Simulation summary

At the PET-OMat-S (machine-learned potential) level, Lu2RuNi3 (space group R-3m) shows a conventional cell volume (hexagonal axes, Z = 3) of 275.0 Å³ and a volume per atom of 15.28 Å³.